Calculated properties

| Crystal | Space group | Method | Result |
|---|---|---|---|
| GaRhI6 | Fdd2 | r2SCAN+D4 | unit cell volume 2202 Å³; number of atoms in the cell 64 |
| GeC7 | P-43m | PET-MAD-S 1.6+D3(BJ) (machine-learned potential) | unit cell volume (Z = 1) 56.87 Å³ |
| TiBi2AlO6 | R3 | r2SCAN | unit cell volume (hexagonal axes) 355.7 Å³; number of atoms in the cell 30 |
| RuAu3 | Pm-3m | HISS+SOC | unit cell volume 66.57 Å³; number of formula units Z 1; volume per atom 16.64 Å³ |
| BaCuB2O5 | C2 | LDA | unit cell volume (18 atoms) 223.4 Å³ |
| Mg2SiO4 | Fddd | r2SCAN | unit cell volume 583.0 Å³; number of formula units Z 8 |
| RhCo3 | P63/mmc | PBEsol | unit cell volume (Z = 2) 90.68 Å³; volume per atom 11.34 Å³ |
| SrP4 | P21/c | r2SCAN | unit cell volume (10 atoms) 253.8 Å³; volume per atom 25.38 Å³ |